Computed values

We ran DFT (r2SCAN) on Sr3CaSb2O (Immm) and found that its unit-cell volume is 409.1 Å³ and its number of atoms in the cell is 14.